Calculated properties

r2SCAN predicts that K2CdF6 (Fm-3m) has a V/N of 16 Å³/atom.
r2SCAN with HSE06 band edges gives S on the F site (S_F) in MgAu₂F₈ (P2₁/c) (site 4e at 0.43 0.7 0.28) a PL FWHM (300 K, hole capture, initial charge -1) of 0.53 eV.
r2SCAN with spin–orbit coupling predicts that BiSb₃Te₆ (R3m) (remark: The undoped crystal's own electrons and holes change the coefficient by 10 μV/K or more up to 10¹⁹ per cm³ at 300 K, up to 10¹⁹ at 600 K and up to 10²⁰ at 900 K, and the second set's often at heavier doping and lower temperature too. Those values hang on the gap, and on giving electrons and holes the same relaxation time. r2SCAN usually makes a gap too narrow. HSE06 gives these bands a gap of 0.13 eV) has a thermoelectric power of the undoped crystal at 300 K of 157 μV K⁻¹, a thermoelectric power of the undoped crystal at 600 K of 84 μV K⁻¹ and a thermoelectric power of the undoped crystal at 900 K of 45 μV K⁻¹.
r2SCAN gives RaHfSi₃O₉ (P6̄c2) an average Bader volume of Ra of 30.3 Å3, an average Bader volume of Hf of 9.8 Å3, an average Bader volume of Si of 2.8 Å3 and an average Bader volume of O of 16.8 Å3.
optPBE-vdW gives HgZnSSe (R3m) (-1% biaxial strain in the (0001) plane) a total energy per atom referenced to zero strain of 1.450 meV per atom and an average of the two in-plane principal stresses (tension taken as positive) of -0.842 GPa.
r2SCAN+U gives NiTi(PO4)2 (R3) a shear modulus G of 64 GPa and an elastic modulus of 166 GPa.
HSE06 predicts that La2TaNbO8 (C2) has a formation energy from the elements of -3.4 eV atom⁻¹.
M06-SX gives CaSi₂ (P6/mmm) (on the lattice of BaSi2) a mean density of states in a window of roughly ±0.2 eV centred on EF of 0.403 states/eV per atom.
r2SCAN gives YPtAl4 (Cmcm) a DOS at EF of 0.31 per eV per atom.
r2SCAN gives NiPt₂Te₄ (C2/m) a hyperbolic window width of 0.00 eV and an average interband dielectric loss factor ε″ over the 800–2500 nm band of 56.
r2SCAN predicts that the (001) surface plane of VO₂(B) (C2/m) (O termination above V) has a site-projected magnetic moment of the outermost V atoms of 0.26 Bohr magnetons.
r2SCAN predicts that CaRhIrAs₂ (I4̄m2) has an EFG Vzz (Ca) of -0.60 ×10²¹ V/m², an EFG asymmetry parameter η at the Ca site of 0.00, a magnitude of the Ca quadrupole coupling constant of 0.590 MHz, a Ca NQR frequency ν_NQR (highest line) of 0.126 MHz and an EFG asymmetry parameter η at the Rh site of 0.00.
r2SCAN+rVV10 shifted to the HSE06 gap predicts that TlScGa2Br6 (R3) has a long-wavelength index of refraction of 2.13, an optical permittivity ε_opt of 4.52, a refractive index at 589 nm of 2.25, a zero-frequency electronic birefringence Δn(0) of 0.053, a birefringence at 589 nm of 0.077 and an Abbe number (νd) of 11.
r2SCAN gives GdY₁₅O₂₄ (C2) a magnetic polarization J of 0.14 T.
r2SCAN+rVV10 gives MnSnTe₄ (P2/m) a total magnetic moment per atom of 0.5 μB/atom.
r2SCAN predicts that CsGdO₂ (R3̄m) has an average Bader volume of Cs of 29.2 Å3, an average Bader volume of Gd of 15.3 Å3 and an average Bader volume of O of 16.0 Å3.
r2SCAN predicts that LaPtGa (P6₃/mmc) has an ωp of 4.24 eV, a square root of the mean-square Fermi velocity of 4.59 ×10⁵ m/s, a figure of merit ρ0λ of 13.6 ×10⁻¹⁶ Ω m², a smallest principal plasma frequency of 4.11 eV, a largest principal value of ωp of 4.49 eV and a product of resistivity and electron mean free path along the most favourable axis of 11.6 ×10⁻¹⁶ Ω m².
r2SCAN gives ScZrZn₄ (Immm) an imaginary part of the interband dielectric function at 3 eV of 9.0 and an imaginary part of the interband dielectric function at 5 eV of 9.1.
r2SCAN shifted to the HSE06 gap gives Sr3In(BO3)3 (R-3) an E_onset (direct absorption, α = 1/μm) of 6.33 eV, a computed absorption edge offset above Eg of 0.70 eV, an E_onset (direct absorption, α = 10/μm) of 6.67 eV, a direct absorption coefficient at 589 nm of 0.00 per μm and a theoretical maximum power conversion efficiency of a 0.5 μm thick solar cell from direct absorption of 0.0 %.
r2SCAN+rVV10 predicts that NaTc12Br25 (P-1) has an incompressibility of 15 GPa.
HSE06 with spin–orbit coupling predicts that Ca₃Al₂Ge₂ (Immm) has a 300 K conductivity-to-relaxation-time ratio (undoped) of 160 ×10¹⁸ per Ω m s, a 600 K conductivity-to-relaxation-time ratio (undoped) of 160 ×10¹⁸ per Ω m s and a 900 K conductivity-to-relaxation-time ratio (undoped) of 150 ×10¹⁸ per Ω m s.
r2SCAN gives MgMn₂RuC (P4/mmm) an ωp of 3.49 eV, a square root of the mean-square Fermi velocity of 4.37 ×10⁵ m/s, a figure of merit ρ0λ of 18.7 ×10⁻¹⁶ Ω m², a smallest principal plasma frequency of 3.25 eV, a largest principal value of ωp of 3.60 eV and a product of resistivity and electron mean free path along the most favourable axis of 17.6 ×10⁻¹⁶ Ω m².
r2SCAN gives La2PtO2 (I4/mmm) an orientationally averaged effective hole mass (harmonic average) of 0.363 mₑ.
r2SCAN predicts that PdAl₃ (P2₁/m) has a calculated density of 4.99 g/cm³, an energy above the convex hull of competing phases of 46 meV per atom, a cohesion energy of 4.18 eV atom⁻¹ and a Fermi-level density of states of 0.28 per eV per atom. Measurements on PdAl3 (phase not stated) find a density of 4.583 g/cm³ (X-ray).
r2SCAN predicts that Cu3CdZn2Te6 (P3m1) (remark: without LO-TO splitting) has a maximum zone-center phonon frequency (no LO-TO splitting) of 191 cm-1.
r2SCAN predicts that Ba₂LaNbO₆ (R3̄) has a calculated density of 6.18 g/cm³.
HSE06+BSE gives LiAgC₂ (P6̄m2) (-1.5% biaxial strain in the (0001) plane) a lowest direct exciton binding energy of 0.434 eV, an energy of the lowest optically active exciton of 2.851 eV and a n_BSE(589 nm) of 2.496.
r2SCAN gives Li₂SrSiO₄ (P3₁21) an average self-force constant of Li of 83 N/m, an average self-force constant of Sr of 134 N/m, an average self-force constant of Si of 729 N/m and an average self-force constant of O of 263 N/m.
r2SCAN+rVV10 predicts that a neutral Co-on-Ag antisite in Co2AgAl2 (R3m) (35-atom cell, from the pure elements) (remark: doubtful: it includes the strain energy of another functional's geometry) has a ΔEf of 0.1 eV.
r2SCAN gives Gd2Co17 (R-3m) an EFG Vzz (Gd) of 7.53 ×10²¹ V/m², an EFG asymmetry parameter η at the Gd site of 0.00, a magnitude of the Gd quadrupole coupling constant of 231 MHz and a Gd NQR frequency ν_NQR (highest line) of 116 MHz.
r2SCAN gives a neutral Ag-on-Na antisite defect (Ag_Na) in NaAgC₂ (P4/mmm) (32-atom cell) a mean outward displacement of first-shell atoms from the defect site of -0.048 Å and a maximum host-atom displacement of 0.050 Å.
r2SCAN gives HfZr₅Rh₆ (C2/m) an elastic constant C11 of 252 GPa, an elastic constant C12 of 148 GPa, an elastic constant C13 of 119 GPa, an elastic constant C22 of 252 GPa, an elastic constant C23 of 163 GPa and an elastic constant C33 of 231 GPa.